Within r²SCAN, BaSr2Ga2Ge2 in Immm is found to have an energy below which phonons contribute half of the electrical resistivity at 77 K of 9.1 meV.

Within r²SCAN, ordered SrMg<sub>0.5</sub>Zn<sub>3.5</sub> in P-4m2, #115 is found to have an energy below which phonons contribute half of the electrical resistivity at 77 K of 8.9 meV.